First-principles data

According to DFT (r2SCAN), Ca2Pt4Al3Si (space group P-4m2) has an E_hull of 32 meV atom⁻¹, a cohesive energy of 5.30 eV atom⁻¹, a density of states at the Fermi level of 0.45 per eV per atom, a γ_band of 10.6 mJ/(mol K²), a D_calc of 8.86 g/cm3 and a ΔHf (incl. SOC) of -1.051 eV atom⁻¹.

At the DFT (r2SCAN) level, orthorhombic FePd4Pt3 (space group Pmmn) shows an E_hull of 24 meV atom⁻¹, a cohesive energy of 4.90 eV atom⁻¹, a density of states at the Fermi level of 0.79 per eV per atom, a γ_band of 14.88 mJ/(mol K²), a D_calc of 14.94 g/cm3 and a ΔHf (incl. SOC) of -0.134 eV atom⁻¹.

According to DFT (r2SCAN), YMn3Ni2 (space group Cmmm) has an E_hull of 11 meV atom⁻¹, a cohesive energy of 4.09 eV atom⁻¹, a density of states at the Fermi level of 0.62 per eV per atom, a γ_band of 8.76 mJ/(mol K²) and a D_calc of 6.56 g/cm3.

At the DFT (r2SCAN) level, orthorhombic La3Mg3Ga8 (space group Immm) shows an E_hull of 24 meV atom⁻¹, a cohesive energy of 3.40 eV atom⁻¹, a density of states at the Fermi level of 0.38 per eV per atom, a γ_band of 12.5 mJ/(mol K²) and a D_calc of 5.80 g/cm3.

At the DFT (r2SCAN) level, monoclinic WPt4Cu (space group C2/m) shows an E_hull of 58 meV atom⁻¹, a cohesive energy of 5.98 eV atom⁻¹, a density of states at the Fermi level of 0.53 per eV per atom, a γ_band of 7.50 mJ/(mol K²), a D_calc of 19.26 g/cm3 and a ΔHf (incl. SOC) of -0.200 eV atom⁻¹.

According to DFT (r2SCAN), monoclinic Fe2Co (space group C2/m) has an E_hull of 32 meV atom⁻¹, a cohesive energy of 4.82 eV atom⁻¹, a density of states at the Fermi level of 0.34 per eV per atom, a γ_band of 2.43 mJ/(mol K²) and a D_calc of 8.23 g/cm3.

According to DFT (r2SCAN), tetragonal Ba4Mo3O10 (space group I4/mmm) has an E_hull of 2 meV atom⁻¹, a cohesive energy of 5.81 eV atom⁻¹, a density of states at the Fermi level of 0.29 per eV per atom, a γ_band of 11.7 mJ/(mol K²) and a D_calc of 6.81 g/cm3.

According to r2SCAN+rVV10, rhombohedral YIn3Te4 (space group R-3m) has an E_hull of 62 meV atom⁻¹, a cohesive energy of 3.53 eV atom⁻¹, a density of states at the Fermi level of 0.21 per eV per atom, a γ_band of 3.92 mJ/(mol K²), a D_calc of 6.19 g/cm3 and a ΔHf (incl. SOC) of -0.732 eV atom⁻¹.

According to DFT (r2SCAN), orthorhombic Sc3Se4 (space group Cmmm) has an E_hull of 0.0 meV atom⁻¹, a cohesive energy of 5.13 eV atom⁻¹, a density of states at the Fermi level of 0.29 per eV per atom, a γ_band of 4.83 mJ/(mol K²) and a D_calc of 4.70 g/cm3.

According to DFT (r2SCAN), NiCuSb2 (space group P-3m1) has an E_hull of 14 meV atom⁻¹, a cohesive energy of 3.54 eV atom⁻¹, a density of states at the Fermi level of 0.35 per eV per atom, a γ_band of 3.32 mJ/(mol K²), a D_calc of 8.31 g/cm3 and a ΔHf (incl. SOC) of -0.127 eV atom⁻¹.

According to DFT (r2SCAN), La6MgNi2 (space group Immm) has an E_hull of 19 meV atom⁻¹, a cohesive energy of 4.01 eV atom⁻¹, a density of states at the Fermi level of 0.82 per eV per atom, a γ_band of 17.37 mJ/(mol K²) and a D_calc of 6.00 g/cm3.

According to DFT (r2SCAN), Mg2AgIn2 (space group Amm2) has an E_hull of 49 meV atom⁻¹, a cohesive energy of 2.32 eV atom⁻¹, a density of states at the Fermi level of 0.34 per eV per atom, a γ_band of 4.05 mJ/(mol K²) and a D_calc of 5.90 g/cm3.